DFT results

compound & space group & case & method & lattice vibrational contribution to the free energy at 300 K within SCPH on a PBEsol-corrected potential [meV atom⁻¹] & lattice vibrational contribution to the entropy at 300 K within SCPH on a PBEsol-corrected potential [J/(mol K)] & dynamical stabilization temperature (SCPH, PBEsol-corrected potential) [K] \\
\hline
CsRbNa2(O2)2 & P-3m1 & temperature: 300 & self-consistent phonons (a learned potential corrected by PBEsol, on DFT's structure as the potential relaxed it when warm) & -11.9 & 255.2 & 0.0 \\